## rhombohedral Ca6N2Se3 in R-3c, No. 167, temperature: 600 K
r2SCAN results
lattice thermal conductivity along the a axis: 1.2 W/m-K
κ_lat (b axis): 1.2 W/m-K
lattice part of the thermal conductivity along c: 2.0 W/m-K

## triclinic CoV3Sb2P6O24 in P1, No. 1
r2SCAN+U results
first-neighbor distance r(P–O): 1.49 Å
first-neighbor distance r(V–O): 1.79 Å
first-neighbor distance r(Co–O): 1.96 Å
first-neighbor distance r(Sb–O): 2.03 Å